First-principles data

Crystal & Space group & Case & Functional & Remark & Result \\
\hline
TmPd6Si4 & P-6m2 & - & r²SCAN & - & rigidity modulus 57 GPa; modulus of elasticity 153 GPa \\
rhombohedral S$_{4}$Y$_{5}$ & R-3m & - & r²SCAN & - & log-log slope of magnetic moment versus volume 0.92; hydrostatic bulk modulus 84.2 GPa \\
InAl2GaBAs5 & Cm & +1% biaxial strain in the (001) plane & MACE-MPA-0 (machine-learned potential) & - & volume per atom 22.8 Å³/atom \\
Sc8Cu2Al & C2/m & - & r²SCAN & - & Cu-site V$_{zz}$ -2.61 ×10²¹ V/m²; quadrupole asymmetry parameter for copper 0.67; unsigned quadrupole coupling constant (QCC) of Cu 13.9 MHz; frequency of the uppermost Cu NQR line 7.44 MHz; Al-site V$_{zz}$ -0.51 ×10²¹ V/m²; quadrupole asymmetry parameter for aluminum 0.86 \\
Pb5Zr4TiO15 & Cm & O vacancy, site 4b at 0.16 0.24 0.12, in the growth that favours it most & r2SCAN with HSE06 band edges & further charges may be stable & defect formation energy of the +2 charge state for E$_{F}$ at the valence band edge -3.12 eV; defect formation energy of the +1 charge state for E$_{F}$ at the valence band edge -0.03 eV; defect formation energy of the 0 charge state for E$_{F}$ at the valence band edge 2.88 eV \\
monoclinic CsRbSnZn & P2$_{1}$/m & - & r²SCAN & - & Cs-site V$_{zz}$ -4.84 ×10²¹ V/m²; quadrupole asymmetry parameter for cesium 0.53; unsigned quadrupole coupling constant (QCC) of Cs 0.401 MHz; frequency of the uppermost Cs NQR line 0.084 MHz; Rb-site V$_{zz}$ 1.37 ×10²¹ V/m²; quadrupole asymmetry parameter for rubidium 0.09 \\
YGeTaO6 & P42nm & - & OFR2 & - & volume per atom 11.8 Å³/atom \\
monoclinic Ca$_{3}$Cu$_{4}$Mg$_{2}$ & C2/m & - & r²SCAN & - & partial DOS of Ca 3d states at E$_{F}$ per eV and Ca atom 0.50; partial DOS of Cu 3d states at E$_{F}$ per eV and Cu atom 0.057 \\
CuNbS2 & P63/mmc & - & r²SCAN & - & rigidity modulus 38.9 GPa; modulus of elasticity 104 GPa; Poisson's ratio σ 0.34; calculated density 5.10 g/cm^3; hydrostatic bulk modulus 99.4 GPa; universal anisotropy index A^U 5.7 \\
Pt2AuZn6 & C2/m & - & r²SCAN & - & average Pt Bader charge -0.95 e; average Au Bader charge -0.52 e; average Zn Bader charge 0.40 e \\
tetragonal Ru$_{5}$Ti$_{4}$Zr & P4/mmm & - & r²SCAN & - & imaginary dielectric function ε$_{2}$ (interband only) at 3 eV 27; imaginary dielectric function ε$_{2}$ (interband only) at 5 eV 15 \\
tetragonal Al$_{8}$Cu$_{4}$Lu & I4/mmm & - & r²SCAN & - & average atomic basin volume of lutetium from Bader analysis 15.4 Å³; average atomic basin volume of copper from Bader analysis 18.5 Å³; average atomic basin volume of aluminum from Bader analysis 12.8 Å³ \\
rhombohedral K$_{3}$Se$_{8}$Tb$_{3}$Th & R-3m & - & r2SCAN+rVV10 shifted to the HSE06 gap & - & ordinary refractive index at 589 nm 2.52; refractive index along the c axis at 589 nm 2.29 \\
amorphous Ge25Sb9Te40Se26 & - & - & r2SCAN with HSE06's shift & a learned potential made the glass & index of refraction (n) for 1550 nm light 3.593 \\
orthorhombic AlFe$_{14}$Ti & Cmmm & - & r2SCAN+SOC & - & spin magnetization μ₀M 2.05 T \\
spiroffite (Mn$_{2}$O$_{8}$Te$_{3}$) & - & - & HSE06 & - & formation energy from the elements -1.34 eV per atom \\
orthorhombic BaMgO$_{7}$Te$_{2}$ & Ama2 & free carriers (electrons) & HSE06+SOC & - & thermopower S with 1e+18 carriers/cm³ at 900 K -668 μV/K; thermopower S with 1e+19 carriers/cm³ at 900 K -470 μV/K; thermopower S with 1e+20 carriers/cm³ at 900 K -272 μV/K; thermopower S with 1e+21 carriers/cm³ at 900 K -81 μV/K \\
tetragonal GaO$_{4}$Ta & I4$_{1}$md & - & r²SCAN & - & ε$_{s}$ 35.9 \\
orthorhombic AsCaLi & Pnma & - & r²SCAN & - & computed derivative of the smallest direct gap with respect to ln V 2.89 eV; hydrostatic bulk modulus 43.8 GPa \\
orthorhombic Co$_{3}$Sc$_{3}$Zn$_{8}$ & Immm & - & r²SCAN & - & D(E$_{F}$) 0.50 per eV per atom \\
Na3Cr2PaSe6 & C2/m & - & r²SCAN & - & Cr-site V$_{zz}$ -0.27 ×10²¹ V/m²; quadrupole asymmetry parameter for chromium 0.15; unsigned quadrupole coupling constant (QCC) of Cr 0.970 MHz; frequency of the uppermost Cr NQR line 0.487 MHz \\
monoclinic F$_{7}$FeSe & P2$_{1}$/c & - & r2SCAN+U+rVV10 & - & volume per atom 13.6 Å³/atom \\
ScInS3 & Cmc21 & - & r2SCAN+rVV10 & - & E above hull 52 meV/atom; crystal binding energy relative to isolated atoms 4.66 eV per atom; calculated density 3.65 g/cm^3 \\
orthorhombic BaSi$_{2}$Zn & Pnma & - & r²SCAN & - & unscreened plasma frequency 1.56 eV; RMS Fermi velocity 3.86 ×10⁵ m/s; ρλ 83.8 ×10⁻¹⁶ Ω m²; minimum plasma frequency 1.21 eV; maximum plasma frequency 2.09 eV; ρλ product along the best axis 50.4 ×10⁻¹⁶ Ω m² \\